crystal	symmetry	theory	resistivity at 300 K of a square wire 8 nm wide in r2SCAN [μΩ cm]
Ga4CuPt	P4/mmm	r²SCAN	20.6